Crystal; Space group; Theory; Remark; Result
SrVO3 on Cd2SeTe(001); -; r²SCAN with HSE06 band edges; this method failed its lab check; "electron barrier -0.06 eV; hole barrier 1.15 eV"
BaPb2Te2Se; Immm; AK13; doubtful; hole mass (harmonic mean over directions) 0.299 m_e